Simulation summary

According to HSE06 + spin-orbit coupling, conduction electrons in rhombohedral Sb2Se3 has a peak relaxation-time-normalized power factor at 300 K with S at least 100 μV K⁻¹ in absolute value of 1.4 ×10¹⁰ W/(m K² s) and a peak relaxation-time-normalized power factor at 600 K with S at least 100 μV K⁻¹ in absolute value of 6.7 ×10¹⁰ W/(m K² s).
According to HSE06 + spin-orbit coupling, p-type conduction in Bi10O12(SeO4)3 (C2) (remark: The holes are so heavy that they may hop rather than move in bands, which the calculation assumes) has a maximum S²σ/τ at 300 K of 6.2 ×10¹⁰ W/(m K² s), a maximum S²σ/τ at 600 K of 7.5 ×10¹⁰ W/(m K² s) and a maximum S²σ/τ at 900 K of 8.7 ×10¹⁰ W/(m K² s).